DFT-r2SCAN gives intermetallic ScMo5 (space group #12) (-0.75% (001) biaxial strain) a volume per atom of 16.1 Å3/atom.
PBEsol+D3(BJ) predicts that Li2CaMgI6 (space group R3) has an E_f of -1.64 eV/atom.
r2SCAN+rVV10 gives intermetallic MgAuBi (space group #216) a gold 5d occupation number per atom of 9.6, a centre of gravity of the occupied Au 5d states with respect to the Fermi energy of -5.73 eV, a bismuth 6s occupation number per atom of 1.9, a centre of gravity of the occupied Bi 6s states with respect to the Fermi energy of -11.73 eV, a bismuth 6p occupation number per atom of 4.1 and a centre of gravity of the occupied Bi 6p states with respect to the Fermi energy of -3.67 eV.
PET-MAD-S 1.6 (machine-learned potential) predicts that intermetallic RhCu5 (space group #65) (applied [100]–[001] shear of +3.6%) has a frequency of the lowest Γ-point optical mode (negative values denote imaginary frequencies) of 135.3 1/cm.